DFT results

Q: What does r²SCAN give for Ca2VN3 in C2/c?
A: The elastic modulus c46 is -9.3 GPa.

Task: estimate the r²SCAN+U result for Ruddlesden-Popper Sr3Cr2O7.
Answer: elastic modulus c11 237 GPa, elastic modulus c12 111 GPa, elastic modulus c13 94.5 GPa, elastic modulus c33 272 GPa, elastic modulus c44 79.1 GPa and elastic modulus c66 106 GPa